## NbV [Pm-3m, cubic]
DFT (PBEsol) results
remark: without LO-TO splitting
top zone-centre optical mode: 242 cm^-1

## MgGeN<sub>2</sub> [P3m1, trigonal]
DFT (PBEsol) results
remark: without LO-TO splitting
top zone-centre optical mode: 817 cm^-1